crystal & symmetry & functional & result \\
\hline
Sn$_7$Be$_8$HfAs$_{16}$ & I$\bar{4}$, No. 82 & r2SCANh & unit-cell volume 1416 Å³; number of formula units Z 2; volume per atom 22.12 Å³ \\
Zn$_2$MgSe$_3$ & Cm, No. 8 & PET-MAD-S 1.6 (machine-learned potential) & cell volume V (Z = 4) 573.9 Å³; volume per atom 23.91 Å³ \\
Pd$_3$Co$_5$ & C2/m, No. 12 & MEAM (force field) & unit-cell volume (16 atoms) 203.8 Å³; volume per atom 12.74 Å³ \\
PtPdGeSi & Pmc2$_1$, No. 26 & r²SCAN & unit cell volume 125.2 Å³; number of formula units Z 2 \\
Sr2AgCuS4 & C2/m & r²SCAN & unit cell volume 384.3 Å³; number of atoms in the cell 16; volume per atom 24.02 Å³ \\
SnBa$_2$S$_3$F$_2$ & Pnma, No. 62 & r²SCAN & volume of the conventional unit cell (Z = 4) 769.0 Å³ \\
Au$_2$BaO$_4$ & I4$_1$/a, No. 88 & GGA-PBE & unit cell volume 447.1 Å³; number of formula units Z 4 \\
Zn$_3$BeSeTe$_3$ & Pmm2, No. 25 & vdW-DF3-opt2 & cell volume V (Z = 1) 203.5 Å³ \\